{"formula": "cubic europium indium oxide (Eu₃InO)", "sg": "Pm3̄m, #221", "xc": "r2SCAN+rVV10", "interband ε2 (3 eV)": 6.8, "interband ε2 (5 eV)": 5.8}
{"formula": "cubic rhodium copper boride (Rh₅Cu₅B₂)", "sg": "F4̄3m, #216", "xc": "DFT-r2SCAN", "interband ε2 (0.5 eV)": 121, "interband ε2 (0.75 eV)": 77, "interband ε2 (1 eV)": 59, "interband ε2 (1.25 eV)": 50, "interband ε2 (1.5 eV)": 34, "interband ε2 (2 eV)": 23}
{"formula": "Sc6As5Te", "sg": "C2/m", "xc": "DFT-r2SCAN", "interband ε2 (0.5 eV)": 0.51, "interband ε2 (0.75 eV)": 1.5, "interband ε2 (1 eV)": 4.1, "interband ε2 (1.25 eV)": 8.2, "interband ε2 (1.5 eV)": 9.7, "interband ε2 (2 eV)": 11}
{"formula": "hexagonal Zr-Ni-Ir-Zn compound Zr₃NiIr₂Zn₃", "sg": "P6̄2m, #189", "xc": "DFT-r2SCAN", "interband ε2 (3 eV)": 15, "interband ε2 (5 eV)": 8.4}
{"formula": "monoclinic ZnAs (zinc monoarsenide)", "sg": "Cm, #8", "xc": "DFT-r2SCAN", "interband ε2 (3 eV)": 12, "interband ε2 (5 eV)": 11}
{"formula": "rhombohedral magnesium zinc antimonide (MgZn₃Sb₃)", "sg": "R3̄, #148", "xc": "DFT-r2SCAN", "interband ε2 (0.5 eV)": 23, "interband ε2 (0.75 eV)": 16, "interband ε2 (1 eV)": 10, "interband ε2 (1.25 eV)": 8.7, "interband ε2 (1.5 eV)": 7.1, "interband ε2 (2 eV)": 9.7}
{"formula": "monoclinic cobalt palladium selenide (Co₂PdSe₄)", "sg": "C2/m, #12", "xc": "DFT-r2SCAN", "interband ε2 (0.5 eV)": 26, "interband ε2 (0.75 eV)": 25, "interband ε2 (1 eV)": 30, "interband ε2 (1.25 eV)": 27, "interband ε2 (1.5 eV)": 23, "interband ε2 (2 eV)": 17}
{"formula": "tetragonal LaPd₂GeP", "sg": "I4mm, #107", "xc": "DFT-r2SCAN", "interband ε2 (3 eV)": 9.0, "interband ε2 (5 eV)": 8.0}
{"formula": "hexagonal Sc-Cu-Al compound Sc₂Cu₃Al", "sg": "P6₃/mmc, #194", "xc": "DFT-r2SCAN", "interband ε2 (0.5 eV)": 67, "interband ε2 (0.75 eV)": 53, "interband ε2 (1 eV)": 39, "interband ε2 (1.25 eV)": 25, "interband ε2 (1.5 eV)": 28, "interband ε2 (2 eV)": 16}
{"formula": "K2PtPaO6", "sg": "Fm-3m", "xc": "DFT-r2SCAN", "interband ε2 (0.5 eV)": 0.08, "interband ε2 (0.75 eV)": 0.15, "interband ε2 (1 eV)": 0.80, "interband ε2 (1.25 eV)": 0.67, "interband ε2 (1.5 eV)": 0.65, "interband ε2 (2 eV)": 0.19}
{"formula": "orthorhombic Ca-Pt-Au compound Ca₃Pt₂Au", "sg": "Cmmm, #65", "xc": "DFT-r2SCAN", "interband ε2 (3 eV)": 5.3, "interband ε2 (5 eV)": 4.3}
{"formula": "tetragonal palladium gallium silicide (Pd₅GaSi)", "sg": "P4/mmm, #123", "xc": "DFT-r2SCAN", "interband ε2 (3 eV)": 10, "interband ε2 (5 eV)": 5.1}
{"formula": "orthorhombic calcium gallium silicide (Ca₃Ga₂Si₃)", "sg": "Cmcm, #63", "xc": "DFT-r2SCAN", "interband ε2 (0.5 eV)": 27, "interband ε2 (0.75 eV)": 25, "interband ε2 (1 eV)": 20, "interband ε2 (1.25 eV)": 13, "interband ε2 (1.5 eV)": 10, "interband ε2 (2 eV)": 13}
{"formula": "trigonal Y-Mg-Pd compound Y₂MgPd₃", "sg": "P3̄m1, #164", "xc": "DFT-r2SCAN", "interband ε2 (0.5 eV)": 102, "interband ε2 (0.75 eV)": 50, "interband ε2 (1 eV)": 30, "interband ε2 (1.25 eV)": 17, "interband ε2 (1.5 eV)": 9.7, "interband ε2 (2 eV)": 4.5}
{"formula": "tetragonal Ba-Ir-Sn compound BaIr₂Sn₂", "sg": "I4/mmm, #139", "xc": "DFT-r2SCAN", "interband ε2 (3 eV)": 11, "interband ε2 (5 eV)": 7.0}
{"formula": "monoclinic La₆SbAs₂Se₃", "sg": "C2/m, #12", "xc": "r2SCAN+rVV10", "interband ε2 (3 eV)": 5.7, "interband ε2 (5 eV)": 7.4}
{"formula": "orthorhombic Y₃SbTe₂", "sg": "Immm, #71", "xc": "r2SCAN+rVV10", "interband ε2 (0.5 eV)": 10, "interband ε2 (0.75 eV)": 4.4, "interband ε2 (1 eV)": 1.8, "interband ε2 (1.25 eV)": 1.3, "interband ε2 (1.5 eV)": 1.3, "interband ε2 (2 eV)": 3.2}
{"formula": "orthorhombic Fe-Ni-Au compound FeNiAu", "sg": "Imm2, #44", "xc": "DFT-r2SCAN", "interband ε2 (3 eV)": 12, "interband ε2 (5 eV)": 6.9}
{"formula": "orthorhombic Hf-Pd-Zn compound Hf₃Pd₄Zn₄", "sg": "Immm, #71", "xc": "DFT-r2SCAN", "interband ε2 (0.5 eV)": 92, "interband ε2 (0.75 eV)": 61, "interband ε2 (1 eV)": 41, "interband ε2 (1.25 eV)": 31, "interband ε2 (1.5 eV)": 23, "interband ε2 (2 eV)": 16}
{"formula": "tetragonal Ba-Sc-Pt compound BaSc₂Pt₂", "sg": "I4/mmm, #139", "xc": "DFT-r2SCAN", "interband ε2 (0.5 eV)": 46, "interband ε2 (0.75 eV)": 36, "interband ε2 (1 eV)": 24, "interband ε2 (1.25 eV)": 21, "interband ε2 (1.5 eV)": 27, "interband ε2 (2 eV)": 11}
{"formula": "Sn2SbSe", "sg": "P4mm", "xc": "r2SCAN+rVV10", "interband ε2 (0.5 eV)": 19, "interband ε2 (0.75 eV)": 17, "interband ε2 (1 eV)": 25, "interband ε2 (1.25 eV)": 37, "interband ε2 (1.5 eV)": 50, "interband ε2 (2 eV)": 30}
{"formula": "Rh3Pt3B2", "sg": "Cmcm", "xc": "DFT-r2SCAN", "interband ε2 (3 eV)": 14, "interband ε2 (5 eV)": 8.5}
{"formula": "CaIrIn4", "sg": "Cmcm", "xc": "DFT-r2SCAN", "interband ε2 (0.5 eV)": 98, "interband ε2 (0.75 eV)": 56, "interband ε2 (1 eV)": 37, "interband ε2 (1.25 eV)": 28, "interband ε2 (1.5 eV)": 24, "interband ε2 (2 eV)": 19}
{"formula": "orthorhombic Pd-Cu-Zn compound Pd₄CuZn₈", "sg": "Pmm2, #25", "xc": "DFT-r2SCAN", "interband ε2 (3 eV)": 9.8, "interband ε2 (5 eV)": 6.0}
{"formula": "cubic Y-Co-Al compound YCo₄Al", "sg": "F4̄3m, #216", "xc": "DFT-r2SCAN", "interband ε2 (3 eV)": 12, "interband ε2 (5 eV)": 9.7}
{"formula": "MnRuBe4", "sg": "F-43m", "xc": "DFT-r2SCAN", "interband ε2 (0.5 eV)": 44, "interband ε2 (0.75 eV)": 38, "interband ε2 (1 eV)": 29, "interband ε2 (1.25 eV)": 25, "interband ε2 (1.5 eV)": 17, "interband ε2 (2 eV)": 24}
{"formula": "rhombohedral Y-Fe-Ni compound Y₂Fe₃Ni", "sg": "R3̄m, #166", "xc": "DFT-r2SCAN", "interband ε2 (3 eV)": 13, "interband ε2 (5 eV)": 6.7}
{"formula": "tetragonal manganese titanium nitride (MnTiN₂)", "sg": "I4₁/amd, #141", "xc": "DFT-r2SCAN", "interband ε2 (3 eV)": 5.9, "interband ε2 (5 eV)": 8.7}
{"formula": "orthorhombic NbTe₂ (niobium ditelluride)", "sg": "Fmm2, #42", "xc": "r2SCAN+rVV10", "interband ε2 (0.5 eV)": 6.4, "interband ε2 (0.75 eV)": 7.6, "interband ε2 (1 eV)": 7.9, "interband ε2 (1.25 eV)": 7.9, "interband ε2 (1.5 eV)": 6.9, "interband ε2 (2 eV)": 6.9}
{"formula": "tetragonal Sc-Ta-Fe compound ScTa₂Fe₃", "sg": "P4/mmm, #123", "xc": "DFT-r2SCAN", "interband ε2 (0.5 eV)": 37, "interband ε2 (0.75 eV)": 34, "interband ε2 (1 eV)": 35, "interband ε2 (1.25 eV)": 32, "interband ε2 (1.5 eV)": 27, "interband ε2 (2 eV)": 23}
{"formula": "hexagonal Ba-Pd-Al compound Ba₂PdAl₃", "sg": "P6₃/mmc, #194", "xc": "DFT-r2SCAN", "interband ε2 (0.5 eV)": 33, "interband ε2 (0.75 eV)": 27, "interband ε2 (1 eV)": 24, "interband ε2 (1.25 eV)": 23, "interband ε2 (1.5 eV)": 17, "interband ε2 (2 eV)": 15}
{"formula": "tetragonal La-Ni-Al compound LaNiAl₃", "sg": "I4mm, #107", "xc": "DFT-r2SCAN", "interband ε2 (0.5 eV)": 67, "interband ε2 (0.75 eV)": 43, "interband ε2 (1 eV)": 22, "interband ε2 (1.25 eV)": 17, "interband ε2 (1.5 eV)": 21, "interband ε2 (2 eV)": 19}